Computed values

crystalline Cu₃Mo gate electrode on a-HfO₂, with 7 interfacial O atoms per nm²; r2SCAN with HSE06 band edges (remark: a learned potential made the glass; doubtful); E_F − E_v at the interface 2.84 eV
a-Ga₀.₆Al₀.₄O₁.₅/GaN insulator-semiconductor interface; r2SCAN with hybrid band edges (remark: a learned potential made the glass); VBM of GaN relative to Ga₀.₆Al₀.₄O₁.₅ 1.198 eV
crystalline Mo₃AlN₄ gate electrode on a-HfSiO₄; r2SCAN with HSE06 band edges (remark: a learned potential made the glass; doubtful); E_F − E_v at the interface 4.684 eV
single-layer PbI₂ supported on Hf(0001); r2SCAN+rVV10 with HSE06 band edges (remark: the sheet didn't stay whole; this method failed a lab check: a barrier's change between two contacts, against spectra); E_F − E_v at the interface 1.231 eV
a-Al₀.₇Ti₀.₃O₁.₆₅/GaN insulator-semiconductor interface; r2SCAN with hybrid band edges (remark: a learned potential made the glass); VBM of GaN relative to Al₀.₇Ti₀.₃O₁.₆₅ 1.26 eV
Cd₃Nb gate electrode on a-Al₂O₃; r2SCAN with HSE06 band edges (remark: a learned potential made the glass; doubtful); E_F − E_v at the interface 4.467 eV
MoW gate electrode on a-HfSiO₄; r2SCAN with HSE06 band edges (remark: a learned potential made the glass; doubtful); E_F − E_v at the interface 4.49 eV
crystalline AgMg gate electrode on a-Al₂O₃; r2SCAN with HSE06 band edges (remark: a learned potential made the glass; doubtful); E_F − E_v at the interface 5.121 eV